Computed values

| crystal | space group | system | method | remark | net magnetic moment μ [μ_B/atom] |
|---|---|---|---|---|---|
| tetragonal Cd1 Co1 O1 S1 | P4/nmm | - | PBEsol+SOC | - | 0.55 |
| NaIrF6 | R-3 | - | HSE06 hybrid DFT | - | 0.25 |
| hexagonal Be1 Mo2 N4 | P6₃/mmc | - | r2SCAN meta-GGA | the magnetic order is undecided | 0.07 |
| Ce3FeInS7 | P63 | - | r2SCAN meta-GGA | - | 0.17 |
| EuAl3AmO7 | Cmm2 | - | r2SCAN meta-GGA | - | 1.08 |
| OsBrCl3 | P21/c | - | r2SCAN+rVV10 | - | 0.00 |
| MnCo3Pt2Ni2 | P-4m2 | - | r2SCAN meta-GGA | - | 1.44 |
| Sr2Y2CP2 | Pnma | - | r2SCAN meta-GGA | - | 0.00 |
| monoclinic Ni1 Sn2 Ti5 | Pm | - | r2SCAN meta-GGA | - | 0.00 |
| monoclinic Ir1 La1 O5 Y1 | C2/m | - | HSE06 hybrid DFT | the magnetic order is undecided | 0.12 |
| HfMo2 | Fd-3m | - | revPBE | - | 0.00 |
| hexagonal Ga2 Pd1 Te5 Zn1 | P6₃/mmc | - | r2SCAN+rVV10 | - | 0.00 |
| CrN | P-6m2 | - | r2SCAN meta-GGA | - | 0.00 |
| cubic Ir1 Mn3 | Pm3̄n | - | r2SCAN meta-GGA | not the ground state | 3.02 |
| orthorhombic Bi1 In2 Ir1 O8 | Cmmm | +1.6% equibiaxial strain in (001) | PBEsol+SOC | - | 0.10 |
| CaLaCo4As4 | P4/mmm | - | HSE06 hybrid DFT | - | 0.44 |